Calculated properties

Calculations on Nb13ScN (P4/mmm) with r2SCAN yield a calculated band gap of 0.00 eV. Calculations on vanadium dioxyfluoride (VO2F) (P1) with r2SCAN yield a ΔE_hull of 28 meV atom⁻¹, a cohesive energy per atom of 5.42 eV/atom and a crystal density of 3.40 g/cm^3. With HSE06, we obtain for RbY2TlTe4 (P-6m2) an electron band mass of 0.53 m0. Calculations on Mg4NiPd2 (R-3m) with r2SCAN yield a R(450 nm) of 62 %, a R(550 nm) of 67 %, a R(633 nm) of 66 % and a R(650 nm) of 67 %. Calculations on C15H12Au2Cl6N4 (P-1) with r2SCAN+rVV10 yield a calculated band gap of 1.41 eV. Calculations on PtLaSb (P3m1) with r2SCAN+rVV10 yield a La 5d partial density of states at the Fermi level per eV per La atom of 0.66, a La 4f partial density of states at the Fermi level per eV per La atom of 0.049, a Pt 5d partial density of states at the Fermi level per eV per Pt atom of 0.084, a Sb 5s partial density of states at the Fermi level per eV per Sb atom of 0.008 and a Sb 5p partial density of states at the Fermi level per eV per Sb atom of 0.16. Calculations on C12H24AgI3S6 (C2/m) with r2SCAN+rVV10 yield a heat of formation of -0.12 eV/atom. With r2SCAN, we obtain for AuCu5 (Cmmm) a mean net atomic charge of Cu from Bader analysis of 0.12 e and a mean net atomic charge of Au from Bader analysis of -0.59 e.